cubic BaCl₂ (space group Fm3̄m, #225) | GGA-PBEsol | conventional cell volume 379.5 Å³ | number of atoms in the cell 12
TaCu (space group R3̄m, #166) | r²SCAN | unit cell volume (hexagonal axes) 92.22 Å³ | number of atoms in the cell 6